[HSE06 + spin-orbit coupling] C6H4CuN5 (P-1, triclinic), negative charge carriers (e⁻) (remark: The electrons are so heavy that they may hop rather than move in bands, which the calculation assumes): Seebeck coefficient at 900 K and a carrier concentration of 1e+18 cm⁻³ = -804 uV/K, Seebeck coefficient at 900 K and a carrier concentration of 1e+19 cm⁻³ = -606 uV/K, Seebeck coefficient at 900 K and a carrier concentration of 1e+20 cm⁻³ = -407 uV/K, Seebeck coefficient at 900 K and a carrier concentration of 1e+21 cm⁻³ = -209 uV/K
[r2SCAN] Ni8MgCa3O16 (Pm, monoclinic): rigidity modulus = 60 GPa, modulus of elasticity = 163 GPa
[PET-OMAD-S (machine-learned potential)] MgScNO (P4/mmm): lowest zone-centre optic mode frequency (negative when imaginary) = 249.5 cm⁻¹, direction-averaged lattice contribution to the thermal conductivity at 300 K = 23.24 W/(m K), lattice contribution to the thermal conductivity normal to the c axis at 300 K = 24.03 W/(m K), lattice contribution to the c-axis thermal conductivity at 300 K = 21.66 W/(m K), κl,avg (300 K, no isotope scattering) = 23.88 W/(m K)
[r2SCAN+rVV10] InBaNaSe3 (Cmcm, orthorhombic): E_f = -1.43 eV atom⁻¹
[r2SCAN] Ru4YSb12 (Im-3, cubic): principal EFG component Vzz at the Y site = 0.00 ×10²¹ V/m², principal EFG component Vzz at the Ru site = 6.25 ×10²¹ V/m², Ru quadrupolar asymmetry parameter ηQ = 0.00, Ru quadrupolar coupling constant CQ (absolute value) = 69.5 MHz, highest nuclear quadrupole resonance frequency of ruthenium = 20.8 MHz, principal EFG component Vzz at the Sb site = -19.3 ×10²¹ V/m²
[r2SCAN] zinc-blende ZnS (F-43m, cubic), diffusion of interstitial Ni, q=0: 3D migration barrier = 0.69 eV
[r2SCAN] LaTeF (P6_3/mmc, hexagonal): lowest zone-centre optic mode frequency (negative when imaginary) = 75.84 cm⁻¹, direction-averaged lattice contribution to the thermal conductivity at 300 K = 4.923 W/(m K), lattice contribution to the thermal conductivity normal to the c axis at 300 K = 4.536 W/(m K), lattice contribution to the c-axis thermal conductivity at 300 K = 5.698 W/(m K), κl,avg (300 K, no isotope scattering) = 5.048 W/(m K)
[r2SCAN] Ni2TiIn (Fm-3m): Drude plasma energy = 3.9 eV, ⟨v_F²⟩^(1/2) = 0.31 ×10⁶ m/s, logarithmic moment ωln of the Eliashberg function = 10 meV, ħω̄_2 = 14 meV, λ⟨(ħω)²⟩ = 130 meV², phonon energy ħω where cumulative λ(ω) reaches λ/2 = 9.6 meV
[r2SCAN+rVV10] BiBa4AsI2 (P2/m, monoclinic): hull distance = 11 meV/atom, E_coh = 3.83 eV atom⁻¹, calculated density = 5.16 g/cm^3, E_form (SOC) = -1.647 eV atom⁻¹
[r2SCAN+rVV10 with HSE06 band edges] ZnSr2P2 (Ibam, orthorhombic), C atom occupying a P lattice site, in the growth that favours it most: defect formation energy at the valence band maximum (q = +2) = 2.70 eV, defect formation energy at the valence band maximum (q = +1) = 3.10 eV, defect formation energy at the valence band maximum (q = 0) = 2.85 eV, defect formation energy at the valence band maximum (q = -1) = 3.65 eV
[r2SCAN with HSE06 band edges] 3C-carborundum (F-43m, cubic), Zr atom occupying a Si lattice site, in the growth that favours it most: defect formation energy at the valence band maximum (q = 0) = 3.51 eV
[HSE06] TiAg2K2Se4 (C222, orthorhombic): me* = 0.83 m_0